Computed values

[DFT-r2SCAN] AgRu(PO4)2 (C2/m): number of electrons in occupied 2p states per O atom = 5.0, occupied O 2p band center relative to the Fermi level = -4.32 eV